| formula | space group | system | method | mean atomic volume [Å³/atom] |
|---|---|---|---|---|
| tetragonal VMnIn | I4mm | - | SCAN+rVV10 | 14.4 |
| orthorhombic MoW2 | Cmme | - | EAM (force field) | 15.8 |
| monoclinic B3AlN3As | Pm | - | PBEsol | 10.0 |
| trigonal Hf2Zr3N4 | P-3m1 | - | r2SCAN | 13.2 |
| monoclinic Ti2TaC2 | C2/c | - | PBEsol | 12.2 |
| tetragonal Pt4NiCu3 | P4/mmm | uniaxial strain ∥ [100]: +1.5% | EAM (force field) | 12.8 |
| Sc(BH4)3 | Fm-3c | - | r2SCAN | 8.8 |
| In3N2P | P31m | - | PBEsol | 18.4 |